Task: estimate the r2SCAN with spin–orbit coupling result for n-type carriers in AgGeSiP₃ (Cm) (remark: The undoped crystal's own electrons and holes change the coefficient by 10 μV/K or more up to 10²⁰ per cm³ at 300 K, up to 10²⁰ at 600 K and up to 10²⁰ at 900 K, and the second set's often at heavier doping and lower temperature too. Those values hang on the overlap, and on giving electrons and holes the same relaxation time. r2SCAN can close a real gap. HSE06 gives these bands a gap of 0.31 eV).
Answer: Seebeck coefficient at 600 K (doping 1e+18 per cm³) -51 μV/K, Seebeck coefficient at 600 K (doping 1e+19 per cm³) -59 μV/K, Seebeck coefficient at 600 K (doping 1e+20 per cm³) -114 μV/K and Seebeck coefficient at 600 K (doping 1e+21 per cm³) -86 μV/K

Q: What does HSE06 with spin–orbit coupling give for p-type conduction in LuCuO₂ (P6₃/mmc)?
A: The Seebeck coefficient at 600 K (doping 1e+18 per cm³) is 837 μV/K, the Seebeck coefficient at 600 K (doping 1e+19 per cm³) is 639 μV/K, the Seebeck coefficient at 600 K (doping 1e+20 per cm³) is 440 μV/K and the Seebeck coefficient at 600 K (doping 1e+21 per cm³) is 242 μV/K.

Task: estimate the r2SCAN with spin–orbit coupling result for n-type carriers in arsenopyrite-type RuSbS (remark: The undoped crystal's own electrons and holes change the coefficient by 10 μV/K or more up to 10¹⁹ per cm³ at 900 K, and the second set's often at heavier doping and lower temperature too. Those values hang on the gap, and on giving electrons and holes the same relaxation time. r2SCAN usually makes a gap too narrow. HSE06 gives these bands a gap of 1.49 eV).
Answer: Seebeck coefficient at 600 K (doping 1e+18 per cm³) -746 μV/K, Seebeck coefficient at 600 K (doping 1e+19 per cm³) -549 μV/K, Seebeck coefficient at 600 K (doping 1e+20 per cm³) -356 μV/K and Seebeck coefficient at 600 K (doping 1e+21 per cm³) -188 μV/K

Task: estimate the r2SCAN with spin–orbit coupling result for n-type carriers in Ba₂LaInO₅ (Cmc2₁).
Answer: Seebeck coefficient at 600 K (doping 1e+18 per cm³) -478 μV/K, Seebeck coefficient at 600 K (doping 1e+19 per cm³) -283 μV/K and Seebeck coefficient at 600 K (doping 1e+20 per cm³) -115 μV/K

Q: What does r2SCAN with spin–orbit coupling give for holes in MoO3 (Pc)?
A: The Seebeck coefficient at 600 K (doping 1e+18 per cm³) is 832 μV/K, the Seebeck coefficient at 600 K (doping 1e+19 per cm³) is 634 μV/K, the Seebeck coefficient at 600 K (doping 1e+20 per cm³) is 436 μV/K and the Seebeck coefficient at 600 K (doping 1e+21 per cm³) is 244 μV/K.

Task: estimate the r2SCAN with spin–orbit coupling result for n-type carriers in Sr₃BN₃ (P4/mmm) (remark: The undoped crystal's own electrons and holes change the coefficient by 10 μV/K or more up to 10¹⁸ per cm³ at 900 K, and the second set's often at heavier doping and lower temperature too. Those values hang on the gap, and on giving electrons and holes the same relaxation time. r2SCAN usually makes a gap too narrow. HSE06 gives these bands a gap of 1.30 eV).
Answer: Seebeck coefficient at 600 K (doping 1e+18 per cm³) -451 μV/K, Seebeck coefficient at 600 K (doping 1e+19 per cm³) -258 μV/K and Seebeck coefficient at 600 K (doping 1e+20 per cm³) -98 μV/K

Task: estimate the r2SCAN with spin–orbit coupling result for n-type carriers in RbSrPO₄ (Pnma).
Answer: Seebeck coefficient at 600 K (doping 1e+18 per cm³) -481 μV/K, Seebeck coefficient at 600 K (doping 1e+19 per cm³) -286 μV/K and Seebeck coefficient at 600 K (doping 1e+20 per cm³) -115 μV/K

Q: What does r2SCAN with spin–orbit coupling give for n-type carriers in Be₂Ge₂As₃P (C2) (remark: The undoped crystal's own electrons and holes change the coefficient by 10 μV/K or more up to 10¹⁸ per cm³ at 900 K, and the second set's often at heavier doping and lower temperature too. Those values hang on the gap, and on giving electrons and holes the same relaxation time. r2SCAN usually makes a gap too narrow. HSE06 gives these bands a gap of 1.24 eV)?
A: The Seebeck coefficient at 600 K (doping 1e+18 per cm³) is -528 μV/K, the Seebeck coefficient at 600 K (doping 1e+19 per cm³) is -333 μV/K, the Seebeck coefficient at 600 K (doping 1e+20 per cm³) is -161 μV/K and the Seebeck coefficient at 600 K (doping 1e+21 per cm³) is -78 μV/K.

Q: What does r2SCAN with spin–orbit coupling give for p-type conduction in Ba₂SrS₃ (P3̄m1)?
A: The Seebeck coefficient at 600 K (doping 1e+18 per cm³) is 711 μV/K, the Seebeck coefficient at 600 K (doping 1e+19 per cm³) is 513 μV/K, the Seebeck coefficient at 600 K (doping 1e+20 per cm³) is 321 μV/K and the Seebeck coefficient at 600 K (doping 1e+21 per cm³) is 162 μV/K.

Task: estimate the HSE06 with spin–orbit coupling result for n-type carriers in Sc₂Te₃ (Fddd).
Answer: Seebeck coefficient at 600 K (doping 1e+18 per cm³) -52 μV/K, Seebeck coefficient at 600 K (doping 1e+19 per cm³) -306 μV/K, Seebeck coefficient at 600 K (doping 1e+20 per cm³) -192 μV/K and Seebeck coefficient at 600 K (doping 1e+21 per cm³) -58 μV/K

Q: What does HSE06 with spin–orbit coupling give for p-type conduction in CsAlCl₄ (Pnma) (remark: The holes are so heavy that they may hop rather than move in bands, which the calculation assumes)?
A: The Seebeck coefficient at 600 K (doping 1e+18 per cm³) is 774 μV/K, the Seebeck coefficient at 600 K (doping 1e+19 per cm³) is 575 μV/K, the Seebeck coefficient at 600 K (doping 1e+20 per cm³) is 377 μV/K and the Seebeck coefficient at 600 K (doping 1e+21 per cm³) is 180 μV/K.

Task: estimate the r2SCAN with spin–orbit coupling result for n-type carriers in Y₂MgZrO₆ (P2₁/c).
Answer: Seebeck coefficient at 600 K (doping 1e+18 per cm³) -637 μV/K, Seebeck coefficient at 600 K (doping 1e+19 per cm³) -439 μV/K, Seebeck coefficient at 600 K (doping 1e+20 per cm³) -248 μV/K and Seebeck coefficient at 600 K (doping 1e+21 per cm³) -97 μV/K

Q: What does HSE06 with spin–orbit coupling give for holes in BiNbO4 (Cmc21)?
A: The Seebeck coefficient at 600 K (doping 1e+18 per cm³) is 809 μV/K, the Seebeck coefficient at 600 K (doping 1e+19 per cm³) is 611 μV/K, the Seebeck coefficient at 600 K (doping 1e+20 per cm³) is 414 μV/K and the Seebeck coefficient at 600 K (doping 1e+21 per cm³) is 225 μV/K.

Task: estimate the HSE06 with spin–orbit coupling result for n-type carriers in MgGa₂Te₄ (I4̄).
Answer: Seebeck coefficient at 600 K (doping 1e+18 per cm³) -570 μV/K, Seebeck coefficient at 600 K (doping 1e+19 per cm³) -376 μV/K, Seebeck coefficient at 600 K (doping 1e+20 per cm³) -206 μV/K and Seebeck coefficient at 600 K (doping 1e+21 per cm³) -95 μV/K

Q: What does r2SCAN with spin–orbit coupling give for n-type carriers in ordered MgSe₀.₂S₀.₈ (I4/mmm)?
A: The Seebeck coefficient at 600 K (doping 1e+18 per cm³) is -541 μV/K, the Seebeck coefficient at 600 K (doping 1e+19 per cm³) is -344 μV/K, the Seebeck coefficient at 600 K (doping 1e+20 per cm³) is -159 μV/K and the Seebeck coefficient at 600 K (doping 1e+21 per cm³) is -48 μV/K.

Task: estimate the HSE06 with spin–orbit coupling result for holes in Sr3Al2Ge2 (Immm).
Answer: Seebeck coefficient at 600 K (doping 1e+18 per cm³) -3 μV/K, Seebeck coefficient at 600 K (doping 1e+19 per cm³) -3 μV/K, Seebeck coefficient at 600 K (doping 1e+20 per cm³) -4 μV/K and Seebeck coefficient at 600 K (doping 1e+21 per cm³) -8 μV/K